PBEsol+DMFT run on AlRu [I4_1/amd] finished: electronic heat capacity coefficient γ = 5.036 mJ/(mol K²)
PBEsol+DMFT run on Nb2TaMg3N6 [C2/m] finished: electronic heat capacity coefficient γ = 9.24 mJ/(mol K²)
PBEsol+DMFT run on Ga8Co2Mn [Cmmm], (110) slab, film thickness 12.8 Å finished: electronic heat capacity coefficient γ = 46.71 mJ/(mol K²)
PBEsol+DMFT run on Hf3VS7Se [P3m1] finished: electronic heat capacity coefficient γ = 57.50 mJ/(mol K²)